Calculated properties

tetragonal CsSr2Nb3O10 in P4/mmm was studied in r2SCAN, where its cell volume equals 239.7 Å³, its number of formula units Z equals 1 and its volume per atom equals 14.98 Å³.
rhombohedral bismuth scandium oxide in R3m was studied in PBEsol, where its unit cell volume (hexagonal axes, Z = 3) equals 216.9 Å³.
tetragonal ZnGa2GeO6 in I4/m was studied in PBEsol, where its cell volume (Z = 2) equals 217.2 Å³.
trigonal PbCd2Te3 in P3m1 was studied in PET-OMAD-S (machine-learned potential), where its conventional cell volume equals 453.8 Å³ and its number of atoms in the cell equals 12.
monoclinic C6H6N2S in P21/c was studied in r2SCAN+rVV10, where its volume of the unit cell (Z = 4) equals 617.4 Å³.
cubic Co3IrN in Pm-3m was studied in PET-OMat-S (machine-learned potential), where its volume of the unit cell equals 54.14 Å³, its number of atoms in the cell equals 5 and its volume per atom equals 10.83 Å³.
rhombohedral Y2NiZnO6 in R-3 was studied in HSE06, where its conventional cell volume (hexagonal axes, 30 atoms) equals 322.3 Å³.
tetragonal Ba2V2O5 in P4/mmm was studied in r2SCAN+U, where its unit cell volume equals 128.9 Å³ and its number of formula units Z equals 1.
LiCu2VSe4 in Pma2 was studied in r2SCAN+rVV10, where its volume of the conventional unit cell (Z = 2) equals 355.2 Å³.
rhombohedral zinc germanium dinitride in R3m was studied in r2SCAN, where its volume of the conventional unit cell (hexagonal axes, 12 atoms) equals 138.4 Å³ and its volume per atom equals 11.53 Å³.
Within PBE, rhombohedral Sn4As3 in R-3m is found to have a cell volume (hexagonal axes, Z = 3) of 549.1 Å³.
Within PBE, tetragonal Eu2CuO4 in I4/mmm is found to have a volume of the unit cell (14 atoms) of 185.5 Å³.
Within r2SCAN, orthorhombic HoCoSi2 in Cmcm is found to have a unit cell volume (Z = 4) of 253.8 Å³.
Within r2SCAN, Li2Fe3Ni18B6 in R-3m is found to have a unit cell volume (hexagonal axes, 87 atoms) of 845.6 Å³.
Within optB88-vdW, cubic ruthenium metal in Im-3m is found to have a unit cell volume of 28.74 Å³ and a number of atoms in the cell of 2.
Within PBEsol, tetragonal PuPt2Si2 in P4/nmm (remark: not the ground state) is found to have a unit-cell volume (10 atoms) of 170.8 Å³ and a volume per atom of 17.08 Å³.